Compound & Space group & System & Functional & Result \\
\hline
ZrTaAlC & P-6m2 & - & DFT (r2SCAN) & plasma frequency 3.43 eV; rms Fermi velocity 4.00 ×10⁵ m/s; resistivity times mean free path 18.9 ×10⁻¹⁶ Ω m²; lowest plasma frequency 2.91 eV; highest plasma frequency 3.66 eV; resistivity times mean free path along best axis 18.0 ×10⁻¹⁶ Ω m² \\
monoclinic NaTi$_{2}$Cl$_{7}$ & P2$_{1}$/m & - & r2SCAN+U+rVV10 & mean Bader basin volume (Na) 10.6 Å³; mean Bader basin volume (Ti) 9.5 Å³; mean Bader basin volume (Cl) 30.5 Å³ \\
orthorhombic Na$_{2}$Y(CO$_{3}$)F$_{3}$ & Pbca & - & DFT (r2SCAN) & volume 12.0 Å³/atom \\
monoclinic hafnium dioxide & P2$_{1}$/c & complex of Hf-site Ti and H at an interstitial site (Ti$_\text{Hf}$–H$_\text{i}$) & DFT (r2SCAN) & binding energy (positive if they attract) (Ti_Hf(0) + H_i(+1) → Ti_Hf–H_i(+1)) 0.17 eV; binding energy (positive if they attract) (Ti_Hf(-1) + H_i(+1) → Ti_Hf–H_i(0)) 0.58 eV; binding energy (positive if they attract) (Ti_Hf(-1) + H_i(-1) → Ti_Hf–H_i(-2)) -0.07 eV; binding energy (positive if they attract) (Ti_Hf(-2) + H_i(-1) → Ti_Hf–H_i(-3)) -0.26 eV \\